Within optB88-vdW, monoclinic In₂Ga₄Te₃SSe₂ (space group Cm, no. 8) (remark: doubtful: it includes the strain energy of another functional's geometry) is found to have an excess enthalpy over a mechanical mixture of Cm InGa₂Te₂Se and Cm InGa₂S₂Se of 13.93 meV atom⁻¹.